First-principles data

Q: What does PBEsol give for PtTiSi (space group Pnma, #62)?
A: The unit-cell volume (12 atoms) is 174.5 Å³ and the volume per atom is 14.54 Å³.

Q: What does HSE06 give for TaGa (space group P21/m)?
A: The volume of the conventional unit cell (4 atoms) is 64.94 Å³.

Task: estimate the HSE06 result for Hf2BC (space group Amm2, #38).
Answer: unit cell volume 97.17 Å³ and number of atoms in the cell 8

Q: What does r2SCAN give for Ru2TaTi (space group Fm-3m, #225)?
A: The volume of the conventional unit cell is 242.0 Å³ and the number of atoms in the cell is 16.

Task: estimate the EAM (force field) result for Al3NiTa2 (space group R-3m, #166) (remark: doubtful: it relaxed to a cell whose proportions differ from the given one's by over 8%).
Answer: volume of the unit cell (hexagonal axes) 287.4 Å³ and number of formula units Z 3

Task: estimate the r²SCAN+U result for VYLiO4 (space group Pbcm, #57).
Answer: cell volume V 308.3 Å³, number of formula units Z 4 and volume per atom 11.01 Å³

Task: estimate the r2SCAN result for AlPtW6 (space group Pm-3, #200).
Answer: conventional cell volume 124.2 Å³ and number of atoms in the cell 8

Task: estimate the rVV10 result for InScMg2 (space group P4/mmm, #123).
Answer: cell volume V (4 atoms) 88.82 Å³